Calculated properties

1. orthorhombic Hg2BeTe3 [Imm2, #44], light: lamp, lifetime: 1, gap: HSE06, bands: semilocal: AMSET (on r2SCAN's bands) electron mobility in the cell 1121.0 cm² V⁻¹ s⁻¹, hole drift mobility in the PV cell 132.8 cm² V⁻¹ s⁻¹
2. tetragonal LiCuAl2Te4 [I-4, #82], light: 450, lifetime: 1, gap: HSE06, bands: semilocal: AMSET (on r2SCAN's bands) electron mobility in the cell 253.6 cm² V⁻¹ s⁻¹, hole drift mobility in the PV cell 92.6 cm² V⁻¹ s⁻¹